Computed values

Formula	Space group	Method	Result
ZnC4O4·2H2O	C2/c	r2SCAN meta-GGA	shortest H–O bond length 0.98 Å; d_NN(C–C) 1.21 Å; shortest C–O bond length 1.25 Å; shortest Zn–O bond length 2.05 Å
Cu2Mg3(PO4)3	C2/c	r2SCAN meta-GGA	shortest P–O bond length 1.53 Å; shortest Cu–O bond length 1.88 Å; shortest Mg–O bond length 2.01 Å